DFT results

Crystal & Symmetry & Theory & Bulk modulus [GPa] \\
\hline
ScFe$_{2}$F$_{9}$ & P$\bar{3}$m1, trigonal & r2SCAN+U & 109 \\
Bi$_{3}$Co & P2$_{1}$/c, monoclinic & r2SCAN+rVV10 & 31 \\
Mn$_{3}$Cr$_{2}$TiP$_{6}$O$_{24}$ & P1, triclinic & r2SCAN+U & 138 \\
AlZn$_{2}$Y$_{3}$ & P$\bar{3}$m1, trigonal & r²SCAN & 66 \\
Zr$_{2}$K$_{2}$O$_{5}$ & Pnna, orthorhombic & r2SCAN+rVV10 & 92 \\
InPd & Pm$\bar{3}$m, cubic & r²SCAN & 134 \\
AcCsS$_{2}$ & P6$_{3}$/mmc, hexagonal & LDA & 41 \\
Pd$_{2}$NbCd & P4/mmm, tetragonal & SevenNet-0 (machine-learned potential) & 139 \\
MoZr$_{5}$ & C2/m, monoclinic & r²SCAN & 98 \\
C$_{5}$H$_{5}$AgO$_{4}$ & P2$_{1}$, monoclinic & r2SCAN+rVV10 & 18 \\
Sr$_{6}$PtC$_{2}$N$_{7}$ & P2$_{1}$2$_{1}$2, orthorhombic & r²SCAN & 64 \\
Sn$_{2}$InPd$_{7}$ & I4/mmm, tetragonal & r²SCAN & 139 \\
Ga$_{6}$PtPdBa$_{2}$ & R$\bar{3}$m, rhombohedral & r²SCAN & 74 \\
Al$_{2}$W$_{5}$TiC$_{4}$ & P3m1, trigonal & GGA-PBEsol & 239 \\
AuCoO2 & R-3m & r²SCAN & 215 \\
Al$_{2}$GaNi$_{2}$ & P$\bar{3}$m1, trigonal & r²SCAN & 147 \\